C12H19NO4 (P21); r²SCAN+rVV10 shifted to the HSE06 gap; direct optical absorption onset E_onset at 1 μm⁻¹: 5.43 eV; calculated E_onset − Eg: 0.00 eV; direct optical absorption onset E_onset at 10 μm⁻¹: 5.45 eV; absorption coefficient at 589 nm from direct transitions: 0.00 per μm; ideal PCE at 0.5 μm absorber thickness (direct transitions only): 0.0 %